Compound & Space group & System & Method & Remark & Most negative thermodynamically stable charge state [e] \\
\hline
zinc-blende GaAs & F-43m & In on Ga's site next to Si on As's site & HSE06 & shallow levels aren't counted & -1 \\
hafnon (hafnium silicate) & - & P–P complex (P$_\text{Si}$–P$_\text{Si}$) & HSE06 & some electrons of P_Si–P_Si(-6) may be the host's own; P_Si–P_Si(-6) may not be converged; the host may rearrange around P_Si–P_Si(-6); shallow levels aren't counted & -6 \\
CuAu-I ordered In$_{0.5}$Ga$_{0.5}$As & - & S–vacancy complex (S$_\text{As}$–V$_\text{Ga}$), modeled as an ordered alloy & HSE06 & shallow levels aren't counted & -2 \\
β-silicon nitride & - & Ge–P complex (Ge$_\text{Si}$–P$_\text{Si}$) & HSE06 & Ge_Si–P_Si(-5) has rearranged away from the named sites; some electrons of Ge_Si–P_Si(-5) may be the host's own; Ge_Si–P_Si(-5) may not be converged; shallow levels aren't counted & -5 \\